derived from r2SCAN, and from the RPA on the lowest face (on RPBE's orbitals, with r2SCAN's relaxation) run on cubic cerium(IV) oxide finished: KIc (Griffith, RPA) = 0.622 MPa √m